compound  space group  method  result
ZnCu3Sr4  #25  r2SCAN  energy above hull 34 meV/atom; cohesive energy 2.62 eV/atom; states at Fermi level 0.60 per eV per atom; unenhanced Sommerfeld coefficient 11.28 mJ/(mol K²); density 4.33 g/cm³
BiCu6S6  Cm  r2SCAN  energy above hull 56 meV/atom; cohesive energy 3.58 eV/atom; states at Fermi level 0.58 per eV per atom; unenhanced Sommerfeld coefficient 17.9 mJ/(mol K²); density 5.41 g/cm³; formation energy with spin-orbit coupling -0.222 eV/atom
Lu2Sc2Si2C  I4/mmm  r2SCAN  energy above hull 0.0 meV/atom; cohesive energy 5.64 eV/atom; states at Fermi level 0.06 per eV per atom; unenhanced Sommerfeld coefficient 1.05 mJ/(mol K²); density 6.12 g/cm³
Bi2Sc  #139  r²SCAN+rVV10  energy above hull 134 meV/atom; cohesive energy 3.54 eV/atom; states at Fermi level 0.38 per eV per atom; unenhanced Sommerfeld coefficient 2.70 mJ/(mol K²); density 9.24 g/cm³; formation energy with spin-orbit coupling -0.433 eV/atom
Zr4NiN2  Cmcm  r2SCAN  energy above hull 2 meV/atom; cohesive energy 6.59 eV/atom; states at Fermi level 0.59 per eV per atom; unenhanced Sommerfeld coefficient 9.66 mJ/(mol K²); density 7.12 g/cm³
RuRh4Pt4  I4/mmm  r2SCAN  energy above hull 8 meV/atom; cohesive energy 5.67 eV/atom; states at Fermi level 1.38 per eV per atom; unenhanced Sommerfeld coefficient 29.34 mJ/(mol K²); density 16.55 g/cm³; formation energy with spin-orbit coupling -0.027 eV/atom
Cu3Fe  #123  r2SCAN  energy above hull 76 meV/atom; cohesive energy 4.01 eV/atom; states at Fermi level 0.45 per eV per atom; unenhanced Sommerfeld coefficient 4.24 mJ/(mol K²); density 8.80 g/cm³
Ni15GaGe4  P4/mmm  r2SCAN  energy above hull 0.0 meV/atom; cohesive energy 4.66 eV/atom; states at Fermi level 0.53 per eV per atom; unenhanced Sommerfeld coefficient 24.8 mJ/(mol K²); density 9.33 g/cm³